Simulation summary

Formula; Space group; Theory; Result
Ca2RhAl3 intermetallic; R-3m; LDA; cell volume V (hexagonal axes, 18 atoms) 334.1 Å³
Br3F3Ti2; Amm2; rev-vdW-DF2; "cell volume V 367.4 Å³; number of formula units Z 2"
NaGaO2 (sodium gallium oxide); Fd-3m; r2SCAN; cell volume V (Z = 16) 640.0 Å³
GePb4Sn5; Imm2; PBE; cell volume V (20 atoms) 775.4 Å³
CGe8Si; Imm2; vdW-DF-C09; "cell volume V 415.8 Å³; number of atoms in the cell 20; volume per atom 20.79 Å³"
Pt2Tl3 intermetallic; P-3m1; PBEsol; cell volume V (5 atoms) 108.6 Å³
Pt2GaGe3 (platinum gallium germanide); Pn-3m; r2SCAN; "cell volume V 214.2 Å³; number of atoms in the cell 12"
MgTa2Sn intermetallic; P4/mmm; PET-MAD-S 1.6 (machine-learned potential); "cell volume V 75.23 Å³; number of formula units Z 1"
Se5Te; C2; PBEsol; cell volume V (Z = 2) 304.5 Å³
ScYO3; R-3c; PBE; "cell volume V (hexagonal axes) 429.8 Å³; number of formula units Z 6"
VFePd3Ni3 intermetallic; P-4m2; PBEsol; "cell volume V 99.88 Å³; number of formula units Z 1; volume per atom 12.48 Å³"
GeSi; R-3m; GFN1-xTB (tight binding); "cell volume V (hexagonal axes) 278.0 Å³; number of formula units Z 6"
Cd2HfCl6; P-1; HSE06+D3; "cell volume V 227.4 Å³; number of atoms in the cell 9"
Ge3O16SiSn4; Immm; PBEsol; cell volume V (48 atoms) 506.9 Å³
LiMgPdSn intermetallic; F-43m; OFR2; "cell volume V (Z = 4) 264.8 Å³; volume per atom 16.55 Å³"
Zr3MoAl2N2; P3m1; PBEsol; cell volume V (8 atoms) 121.9 Å³
AlB2-type MgB2; P6/mmm; LDA; cell volume V (Z = 1) 27.70 Å³
ZnO (zinc oxide); -; revPBE+D3(BJ); "cell volume V 48.65 Å³; number of atoms in the cell 4; volume per atom 12.16 Å³"
NbPS; Immm; PBEsol; cell volume V (12 atoms) 189.2 Å³
Pb2MnF6 (lead manganese fluoride); Cmce; r2SCAN+U; "cell volume V 511.6 Å³; number of atoms in the cell 36"
Fe2Pt3Ni2 intermetallic; Cm; r2SCAN; "cell volume V (Z = 2) 186.2 Å³; volume per atom 13.30 Å³"
InSn5Se6 (indium tin selenide); C2/m; r2SCAN+rVV10; cell volume V (Z = 2) 636.0 Å³
N6Zn; P2_1/c; HSE06+D3; cell volume V (Z = 4) 388.4 Å³
Re2MnB2 (rhenium manganese boride); Immm; r2SCAN; cell volume V (Z = 2) 100.8 Å³